Formula & Space group & Method & Result \\
\hline
orthorhombic Sr$_3$Fe$_3$O$_8$ & Cmmm, no. 65 & r2SCAN & unit cell volume (28 atoms) 340.5 Å³ \\
zinc blende mercury(II) selenide & - & LDA & cell volume V 224.1 Å³; number of formula units Z 4 \\
Ba21Si2O5 & Fd-3m & r2SCAN & unit cell volume 9507 Å³; number of atoms in the cell 224 \\
monoclinic GaAl$_4$B$_3$Sb$_8$ & Cm, no. 8 & PBEsol & cell volume V 791.1 Å³; number of atoms in the cell 32; volume per atom 24.72 Å³ \\
hexagonal platinum (Pt) & P6$_3$/mmc, no. 194 & PET-MAD-S 1.6 (machine-learned potential) & unit-cell volume 61.85 Å³; number of atoms in the cell 4 \\
Ti2Ni4CdGa & P4/mmm & PBEsol & unit-cell volume (8 atoms) 104.4 Å³ \\
triclinic LiHgAl$_3$Si$_3$O$_{12}$ & P$\bar{1}$, no. 2 & r2SCAN & unit cell volume (40 atoms) 413.2 Å³ \\
GdPdSb2 & P4/nmm & PET-OMat-S (machine-learned potential) & volume of the conventional unit cell 192.0 Å³; number of formula units Z 2; volume per atom 24.00 Å³ \\
Ru2Cu & P-3m1 & PBEsol & unit cell volume (Z = 1) 38.86 Å³; volume per atom 12.95 Å³ \\
ZnMoO4 & P2/c & MACE-MPA-0 (machine-learned potential) & volume of the conventional unit cell 138.2 Å³; number of atoms in the cell 12 \\
monoclinic Ga$_2$Al$_2$GeO$_8$ & Cm, no. 8 & SevenNet-l3i5 (machine-learned potential) & cell volume V (Z = 2) 279.7 Å³; volume per atom 10.76 Å³ \\
Hf4AuAsO2 & P-6m2 & PBEsol & unit cell volume 123.0 Å³; number of formula units Z 1; volume per atom 15.37 Å³ \\
cubic InPb & Pm$\bar{3}$m, no. 221 & PBE & unit cell volume (2 atoms) 60.18 Å³ \\
In2BNAs2 & Cm & r2SCAN & conventional cell volume (Z = 2) 223.5 Å³ \\
Tl3TeCl & C2/m & LDA & unit-cell volume 641.7 Å³; number of atoms in the cell 20 \\
hexagonal Tm$_6$CoBi$_2$ & P$\bar{6}$2m, no. 189 & r2SCAN & volume of the unit cell 237.2 Å³; number of atoms in the cell 9; volume per atom 26.36 Å³ \\
C3H20N4S10 & Fmm2 & MACE-MPA-0+D3(BJ) (machine-learned potential) & unit-cell volume 2004 Å³; number of formula units Z 4; volume per atom 13.54 Å³ \\
cubic AgBaF$_3$ & Pm$\bar{3}$m, no. 221 & SevenNet-l3i5 (machine-learned potential) & cell volume (Z = 1) 97.20 Å³ \\
cubic CuRuFeAl & F$\bar{4}$3m, no. 216 & PBEsol & volume of the unit cell (Z = 4) 198.7 Å³ \\
cubic Tm$_4$Rh$_7$Ge$_6$ & Im$\bar{3}$m, no. 229 & r2SCAN & unit cell volume 567.1 Å³; number of atoms in the cell 34; volume per atom 16.68 Å³ \\
tetragonal Pb$_4$S$_2$SeTe & I$\bar{4}$m2, no. 119 & r2SCAN & unit-cell volume 473.1 Å³; number of formula units Z 2 \\
rhombohedral graphite (carbon) & - & optPBE-vdW & conventional cell volume (hexagonal axes, 6 atoms) 54.23 Å³ \\
Zr2PbN & P63/mmc & r2SCAN & unit cell volume 143.2 Å³; number of atoms in the cell 8 \\
YAP (yttrium monoaluminate) & - & HSE06 & unit cell volume 202.6 Å³; number of atoms in the cell 20; volume per atom 10.13 Å³ \\